When MgZn3(CO3)4 [R-3] is calculated with DFT (r2SCAN), the average electron effective mass is 0.80 m_e.

We ran DFT (r2SCAN) on hexagonal Au2YZn3 [P6/mmm] and found that its net magnetization is 0.00 μB per atom.

We ran DFT (r2SCAN) on NbRuGa [P63/mmc] and found that its unscreened Drude plasma frequency ħω_p is 5.67 eV, its lowest of the three principal unscreened plasma energies is 5.22 eV, its lowest plasmon energy is 20.66 eV, its −ε′/ε″ (633 nm) is 0.08, its opaque-surface solar absorptance α_sol is 35 % and its visible light transmission (VLT) through a 10 nm film is 15 %.

When a vacancy on the lithium sublattice (V_{Li}) in monoclinic HLiO3PTl [C2] is calculated with hybrid DFT (HSE06) (remark: further charges may be stable), the acceptor ionization energy (0/-) is 0.91 eV, the (0/-) charge transition level below the CBM is 4.23 eV, the (-/2-) charge transition level above the VBM is 5.01 eV and the (-/2-) charge transition level below the CBM is 0.13 eV.

When triclinic C4H8N10O8 [P-1] is calculated with SevenNet-0+D3(BJ) (machine-learned potential), the ΔEf is -0.22 eV atom⁻¹.

We ran r2SCAN+rVV10 on the (210) surface of NaSr2AlP3 [C2/m] and found that its surface energy γ is 0.86 J m⁻².

We ran DFT (r2SCAN) on tetragonal Ba3GeO5(100) surface [P4/ncc] (outermost layer Ba, subsurface O) and found that its out-of-plane displacement of outer barium atoms (positive away from the slab centre) is 0.01 angstrom.

When amorphous InSiZnOx (In:Si:Zn = 88:6:6) is calculated with r2SCAN+rVV10 (remark: a learned potential made the glass), the mass density (ρ) is 6.58 g/cm³.

When tetragonal Al6Ga2La [P4/mmm] is calculated with DFT (r2SCAN), the Vzz at the La nucleus is 6.03 ×10²¹ V/m², the La quadrupolar asymmetry parameter ηQ is 0.00, the magnitude of the La quadrupole coupling constant is 30.0 MHz, the maximum lanthanum nuclear quadrupole resonance (NQR) frequency is 6.44 MHz, the Vzz at the Ga nucleus is 2.01 ×10²¹ V/m² and the Ga quadrupolar asymmetry parameter ηQ is 0.00.

When orthorhombic BaMg5Sn2 [Immm] is calculated with DFT (r2SCAN), the ρλ along the worst axis is 67.4 ×10⁻¹⁶ Ω m².

When SrGaAlSe4 [P4/nbm] is calculated with r2SCAN+rVV10, the E_hull is 8 meV atom⁻¹, the cohesive energy (E_coh) is 4.13 eV atom⁻¹ and the calculated density is 4.48 g/cm³.

We ran r2SCAN+U on alpha-MnMoO4 [C2/m] and found that its ΔEf is -2.05 eV atom⁻¹. In the lab, MnMoO4 (C2/m) shows a formation enthalpy of -284.8 kcal/mol (298 K, solution calorimetry).